First-principles data

Within r²SCAN+rVV10, glassy aluminum calcium oxynitride (Ca/(Al+Ca) = 0.2, N/(N+O) = 0.41) (remark: a learned potential made the glass) is found to have a density of 3.04 g/cm³.

trigonal NaSr8Ta3O15 (space group P3, no. 143) was studied in DFT-r2SCAN, where its density equals 5.84 g/cm³ and its cohesive energy equals 6.04 eV/atom.

Within DFT-r2SCAN, orthorhombic Fe5Al (space group Cmmm, no. 65) is found to have a density of 7.07 g/cm³, an energy above competing phases of 20 meV/atom, a cohesive energy of 4.60 eV/atom and a states at Fermi level of 0.68 per eV per atom.

Within DFT-r2SCAN, cubic RuCu7 (space group Fm-3m, no. 225) is found to have a density of 9.549 g/cm³, a mean distance to the nearest neighbour of 2.560 Å, a lattice constant a of 7.241 Å and a mean distance from the Cu site to its 12 nearest neighbours of 2.560 Å.

hexagonal-diamond germanium (space group P6_3/mmc, no. 194) was studied in DFT-r2SCAN, where its density equals 5.28 g/cm³, its energy above competing phases equals 16 meV/atom and its cohesive energy equals 3.86 eV/atom. When Ge (Fd-3m) is measured, the cohesive energy is 376.6 kJ/mol, or 3.903 eV per atom (enthalpy of atomization). When Ge (phase not stated) is measured, the density is 5.33 g/cm³ (77 K).

rhombohedral NiAl2Te4 (space group R-3m, no. 166) was studied in r²SCAN+rVV10, where its density equals 5.18 g/cm³, its energy above competing phases equals 58 meV/atom and its cohesive energy equals 3.60 eV/atom.

Within DFT-r2SCAN, monoclinic ordered La2GaSi1.5Ge1.5 (space group C2, no. 5) is found to have a density of 6.011 g/cm³, a mean distance to the nearest neighbour of 2.646 Å, a lattice constant a of 6.248 Å, a lattice constant b of 14.12 Å, a lattice constant c of 6.245 Å and a β of the conventional cell of 91.30 °.

Within DFT-r2SCAN, tetragonal germanium(IV) oxide (space group I-4m2, no. 119) is found to have a density of 3.385 g/cm³, a lattice constant a of 9.017 Å and a lattice constant c of 5.050 Å. Experiment gives GeO2 (tetragonal, P42/mnm) a density of 6.24 g/cm³.

Within r²SCAN+rVV10, rhombohedral Sn3O2 (space group R-3m, no. 166) is found to have a density of 6.43 g/cm³, an energy above competing phases of 268 meV/atom, a cohesive energy of 4.12 eV/atom and a states at Fermi level of 0.14 per eV per atom.

Within DFT-r2SCAN, tetragonal ordered Mn3Ge0.5Si0.5 (space group P4/mmm, no. 123) is found to have a density of 7.19 g/cm³, an energy above competing phases of 0 meV/atom, a cohesive energy of 3.71 eV/atom and a states at Fermi level of 0.43 per eV per atom.

Within DFT-r2SCAN, orthorhombic BaAg2Te2 (space group Pnma, no. 62) is found to have a density of 6.65 g/cm³, an energy above competing phases of -20 meV/atom and a cohesive energy of 3.39 eV/atom.

Within DFT-r2SCAN, hexagonal TiCoGa (space group P-62m, no. 189) is found to have a density of 7.27 g/cm³, an energy above competing phases of 47 meV/atom, a cohesive energy of 4.55 eV/atom and a states at Fermi level of 0.51 per eV per atom.

Within r²SCAN+rVV10, GeI2 (space group Fddd) is found to have a density of 5.07 g/cm³, an energy above competing phases of 19 meV/atom and a cohesive energy of 2.61 eV/atom. In experiments on GeI2 (P-3m1), the cohesive energy is 2.31 eV per atom (heats of formation).

Within r²SCAN+D3(BJ), monoclinic HfPtTe4 (space group P2/m, no. 10) is found to have a density of 8.471 g/cm³, a mean distance to the nearest neighbour of 2.755 Å, a lattice constant a of 6.427 Å, a lattice constant b of 4.004 Å, a lattice constant c of 6.735 Å and a β of the conventional cell of 91.37 °.

Within DFT-r2SCAN, orthorhombic Pt3Ge (space group Imma, no. 74) is found to have a density of 17.8 g/cm³.

Within r²SCAN+rVV10, monoclinic Rb2KGdI6 (space group C2, no. 5) is found to have a density of 3.83 g/cm³, an energy above competing phases of 55 meV/atom and a cohesive energy of 3.18 eV/atom.